Computed values

Compound  Symmetry  Method  Formation energy [eV per atom]
Zn8GaAl6  P-3  r2SCAN  0.12